Simulation summary

Y2FeGa6 (Fm-3m, #225)
functional: MACE-MPA-0 (machine-learned potential)
volume of the unit cell: 658.4 Å³
number of formula units Z: 4

CuAl5 (Cmmm, #65)
functional: GGA-PBEsol
conventional cell volume (Z = 2): 182.7 Å³